Calculated properties

r²SCAN gives YCoIrSi2 in I-4m2, #119 an EFG tensor eigenvalue V_zz for Y of -3.32 ×10²¹ V/m², a η_Q(Y) of 0.00, an EFG tensor eigenvalue V_zz for Co of -4.25 ×10²¹ V/m², a η_Q(Co) of 0.00, a Co quadrupolar coupling magnitude of 43.1 MHz and a highest nuclear quadrupole resonance frequency of cobalt of 9.25 MHz.

r²SCAN predicts that Ti8V2Ir in C2/m, #12 has a resistivity × MFP, worst axis of 26.0 ×10⁻¹⁶ Ω m².

r²SCAN gives CaFeBN in P4/nmm, #129 a bare Drude plasma energy of 2.65 eV, a minimum unscreened plasma energy over polarizations of 2.16 eV, a position of the lowest plasmon resonance of 13.61 eV, a solar absorptance of an opaque sample of 58 %, a visible light transmittance of a 10 nm film of 46 % and a spectral extent of optical hyperbolicity of 0.00 eV.

HSE predicts that Lu3AgO6 in P-1 has a calculated energy band gap of 2.37 eV.

PET-OMat-S (machine-learned potential) predicts that Mg3PtGa3Ge2 in P-62m, #189 has an elastic stiffness constant C44 of 20.53 GPa and a VRH Poisson's ratio of 0.349.

r2SCAN + SOC predicts that BaPbSn2Se4 in P2/m, #10 has an energy separation of the spin-split valence bands of 0.00 meV, a VB spin-splitting coefficient α of 0.00 eV Å, a conduction-band spin splitting of 0.00 meV and a conduction band spin splitting parameter α_c of 0.00 eV Å.

r2SCAN+U gives LiTlPuCl6 in P-31c a distance to the convex hull of 12 meV/atom and a calculated density of 4.03 g cm⁻³.

r²SCAN gives AgGaCr2O8·2H2O in P-1, #2 a distance to the convex hull of 0.0 meV/atom, an E_coh of 4.26 eV per atom and a calculated density of 3.93 g cm⁻³.